First-principles data

| Crystal | Symmetry | Theory | Result |
|---|---|---|---|
| Sc4Zr2Al2SiC | I4/mmm | LDA | cell volume V (Z = 2) 399.0 Å³ |
| La2Bi2O4IBr3 | I4mm | rev-vdW-DF2 | cell volume V (24 atoms) 545.5 Å³; volume per atom 22.73 Å³ |
| epsilon-bismuth trioxide | Pccn | r2SCAN | cell volume V (20 atoms) 364.0 Å³ |
| PtNiSi2 | Pmn21 | PBEsol | cell volume V 107.5 Å³; number of atoms in the cell 8 |